Calculated properties

Q: What does r2SCAN meta-GGA give for orthorhombic V-Ni-Ir compound V3NiIr2 (Cmmm)?
A: The unscreened Drude plasma frequency ħω_p is 5.02 eV, the lowest unscreened intraband plasma energy over electric-field directions is 3.97 eV, the lowest bulk plasmon energy is 12.76 eV, the solar absorptivity of the opaque material is 35 %, the luminous transmittance of a 10 nm thick film is 10 % and the hyperbolic spectral bandwidth Δ(ħω) is 0.00 eV.